Simulation summary

With r2SCAN, we obtain for MnNi12Ge3 (P4/mmm) a volume of the unit cell (Z = 1) of 177.4 Å³.